We ran DFT (r2SCAN) on Ba4Zn4Ge19 (space group R3c) and found that its volume of the unit cell (hexagonal axes) is 3749 Å³ and its number of atoms in the cell is 162.

When SrCuC (space group P-1) is calculated with DFT (r2SCAN), the unit cell volume is 337.5 Å³ and the number of atoms in the cell is 18.

When cubic tin(IV) oxide (space group Pa-3) is calculated with PET-OMAD-S (machine-learned potential), the unit cell volume is 133.5 Å³ and the number of formula units Z is 4.

We ran DFT (r2SCAN) on plumbous oxide (space group P213) and found that its volume of the conventional unit cell (8 atoms) is 158.3 Å³.

When Pt2CuIn (space group I4/mmm) is calculated with DFT (r2SCAN), the unit cell volume (8 atoms) is 123.3 Å³.

When RbMnZrF6 (space group F-43m) is calculated with r²SCAN+U, the unit cell volume (Z = 4) is 613.1 Å³.

We ran DFT (r2SCAN) on Hf2BSe (space group R-3m) and found that its cell volume (hexagonal axes, Z = 3) is 203.9 Å³.

We ran r²SCAN+U on Na3NiOs2O9 (space group P-3m1) and found that its conventional cell volume is 169.9 Å³, its number of formula units Z is 1 and its volume per atom is 11.33 Å³.

We ran DFT-PBE on palladium monosilicide (space group P4/nmm) and found that its volume of the unit cell is 57.99 Å³ and its number of atoms in the cell is 4.

When YMnNiSi2 (space group P4/nmm) is calculated with DFT (r2SCAN), the volume of the conventional unit cell is 158.1 Å³ and the number of atoms in the cell is 10.

We ran DFT (r2SCAN) on SrZn2AlSi (space group C2) and found that its unit cell volume is 195.7 Å³ and its number of atoms in the cell is 10.

When Cs2NaLaBr2Cl4 (space group I4/mmm) is calculated with DFT-PBEsol, the volume of the unit cell is 683.2 Å³ and the number of formula units Z is 2.

We ran DFT (r2SCAN) on SmPdTl (space group P-62m) and found that its conventional cell volume is 206.4 Å³ and its number of formula units Z is 3.

We ran DFT-PBE on Bi2TlAlO6 (space group P4/mmm) and found that its volume of the conventional unit cell (10 atoms) is 135.0 Å³.

We ran DFT (r2SCAN) on MnRhIr (space group Imm2) and found that its volume of the conventional unit cell (Z = 2) is 82.92 Å³.

When Sc2O2Se (space group Fddd) is calculated with DFT (r2SCAN), the unit cell volume is 580.0 Å³, the number of atoms in the cell is 40 and the volume per atom is 14.50 Å³.

When hexagonal indium mononitride is calculated with PBE+D4, the cell volume (Z = 2) is 62.71 Å³.

We ran DFT-PBE on W5Re12Fe12 (space group I-43m) and found that its cell volume V (Z = 2) is 807.4 Å³.

When LaRh6In5 (space group Cmmm) is calculated with DFT (r2SCAN), the unit-cell volume (Z = 2) is 419.3 Å³.

We ran DFT (r2SCAN) on Hf3GeO8 (space group P-43m) and found that its volume of the unit cell is 127.8 Å³ and its number of atoms in the cell is 12.

We ran PET-MAD-S 1.6+D3(BJ) (machine-learned potential) on HfZrRh2As2 (space group R3m) and found that its unit-cell volume (hexagonal axes) is 330.4 Å³, its number of atoms in the cell is 18 and its volume per atom is 18.36 Å³.

We ran DFT (r2SCAN) on zinc carbodiimide (space group R-3m) and found that its unit cell volume (hexagonal axes) is 127.5 Å³, its number of formula units Z is 3 and its volume per atom is 10.63 Å³.

We ran DFT (r2SCAN) on SrPtZn (space group P-6m2) and found that its unit cell volume is 70.79 Å³ and its number of formula units Z is 1.

We ran GFN1-xTB (tight binding) on B6N5P (space group R32) and found that its cell volume (hexagonal axes) is 368.9 Å³ and its number of formula units Z is 3.